Computed values

Task: estimate the r2SCAN result for Zr3SiO8 (I-42m).
Answer: conventional cell volume (Z = 2) 257.9 Å³ and volume per atom 10.74 Å³

Task: estimate the WC result for cubic strontium tin oxide (Pm-3m).
Answer: conventional cell volume 68.37 Å³ and number of formula units Z 1

Q: What does r²SCAN+U give for MgNiTi3O8 (R-3m)?
A: The conventional cell volume (hexagonal axes) is 443.0 Å³ and the number of atoms in the cell is 39.

Task: estimate the r2SCAN result for Ni3In2 (P-3m1).
Answer: conventional cell volume (5 atoms) 77.45 Å³ and volume per atom 15.49 Å³

Task: estimate the PBEsol result for TaTe2Br2 (C2/m).
Answer: conventional cell volume (Z = 4) 547.2 Å³ and volume per atom 27.36 Å³

Task: estimate the r2SCAN result for Sc5ZrN6 (C2/m).
Answer: conventional cell volume 275.3 Å³ and number of atoms in the cell 24

Task: estimate the r2SCAN result for W2Fe3Ga2 (R3m).
Answer: conventional cell volume (hexagonal axes) 278.2 Å³ and number of formula units Z 3

Task: estimate the SevenNet-0 (machine-learned potential) result for CaYAsS (P4/mmm).
Answer: conventional cell volume (4 atoms) 96.49 Å³

Q: What does PET-MAD-S 1.6 (machine-learned potential) give for SrPdAuGe2 (F222)?
A: The conventional cell volume (Z = 4) is 409.2 Å³ and the volume per atom is 20.46 Å³.

Q: What does r²SCAN+SOC give for Ta2NbW5 (Cmmm)?
A: The conventional cell volume is 529.5 Å³ and the number of formula units Z is 4.

Task: estimate the LDA result for IrNiSi (F-43m).
Answer: conventional cell volume 162.0 Å³, number of atoms in the cell 12 and volume per atom 13.50 Å³

Q: What does r2SCAN give for CoGeO4 (Cmmm)?
A: The conventional cell volume is 108.1 Å³ and the number of atoms in the cell is 12.

Task: estimate the PET-MAD-S 1.6+D3(BJ) (machine-learned potential) result for wurtzite cadmium(II) telluride.
Answer: conventional cell volume 138.2 Å³ and number of formula units Z 2

Task: estimate the PET-OMat-S (machine-learned potential) result for Ca2Au3P (R-3m).
Answer: conventional cell volume (hexagonal axes, 18 atoms) 372.8 Å³

Task: estimate the r2SCAN result for Ba2CuO2Cl (R-3m).
Answer: conventional cell volume (hexagonal axes, Z = 3) 450.7 Å³

Task: estimate the HSE06 result for Y3GaN2 (P6_3/mmc).
Answer: conventional cell volume 215.8 Å³ and number of formula units Z 2

Q: What does r2SCAN give for Nb4Co3PtSi8 (I-42m)?
A: The conventional cell volume is 449.7 Å³ and the number of atoms in the cell is 32.

Q: What does PBEsol give for Au8SeF6 (R-3)?
A: The conventional cell volume (hexagonal axes, Z = 3) is 697.0 Å³.

Q: What does PBEsol give for PdFe8Pt (Cmmm)?
A: The conventional cell volume (Z = 2) is 242.0 Å³ and the volume per atom is 12.10 Å³.

Q: What does PBEsol+D3(BJ) give for AuCd2InSe4 (Cm)?
A: The conventional cell volume (Z = 2) is 422.1 Å³ and the volume per atom is 26.38 Å³.

Task: estimate the PET-OMat-S (machine-learned potential) result for CoNi12Ag3 (P4/mmm).
Answer: conventional cell volume 192.1 Å³ and number of atoms in the cell 16

Task: estimate the HSE06+D3 result for ordered AlSCl0.5Br0.5 (Cm).
Answer: conventional cell volume (12 atoms) 319.4 Å³ and volume per atom 26.62 Å³

Q: What does r²SCAN+D3 give for CaAlSiN3 (calcium aluminum silicon nitride) (Cc)?
A: The conventional cell volume is 277.4 Å³ and the number of atoms in the cell is 24.

Task: estimate the PBEsol result for KH2SI (Pmma).
Answer: conventional cell volume (Z = 2) 289.5 Å³ and volume per atom 28.95 Å³